Task: estimate the r²SCAN result for TiNi3Pt4 (I4/mmm).
Answer: reflectance at a wavelength of 450 nm 65 %, reflectance at a wavelength of 550 nm 61 %, reflectance at a wavelength of 633 nm 63 % and reflectance at a wavelength of 650 nm 63 %